Calculated properties

formula & symmetry & functional & result \\
\hline
Ag$_2$GeS$_3$ & Cmc2$_1$, orthorhombic & r²SCAN+rVV10 & conventional cell volume 526.6 Å³; number of atoms in the cell 24; volume per atom 21.94 Å³ \\
CdZnO$_2$ & P-4m2, tetragonal & DFT-LDA & conventional cell volume 53.55 Å³; number of formula units Z 1 \\
As2 K3 S8 Sm1 & #15 & LAK & conventional cell volume 1571 Å³; number of formula units Z 4; volume per atom 28.06 Å³ \\
AgLaOS & P4/nmm, tetragonal & r2SCAN meta-GGA & conventional cell volume 150.6 Å³; number of atoms in the cell 8 \\
Bi$_2$O$_2$Se & Immm, orthorhombic & DFT-LDA & conventional cell volume (Z = 2) 219.0 Å³ \\
Rb$_3$Ce$_3$HfS$_8$ & R-3m, rhombohedral & r²SCAN+rVV10 & conventional cell volume (hexagonal axes, 45 atoms) 1354 Å³; volume per atom 30.10 Å³ \\
CaLaPTe & R3m, rhombohedral & r2SCAN meta-GGA & conventional cell volume (hexagonal axes) 361.8 Å³; number of formula units Z 3 \\
Hg$_3$ZnS$_4$ & I-42m, tetragonal & revM06 & conventional cell volume (16 atoms) 392.5 Å³ \\
K$_5$PtAgO$_2$ & P4/mmm, tetragonal & AM05 & conventional cell volume 255.8 Å³; number of atoms in the cell 9 \\
CePa2O7 & R-3m & HSE06 hybrid DFT & conventional cell volume (hexagonal axes) 399.0 Å³; number of formula units Z 3 \\
LiAgP$_2$ & C2/m, monoclinic & r2SCAN meta-GGA & conventional cell volume (Z = 2) 152.1 Å³ \\
Tl$_2$HgO$_2$ & C222$_1$, orthorhombic & r²SCAN+rVV10 & conventional cell volume (Z = 8) 858.4 Å³ \\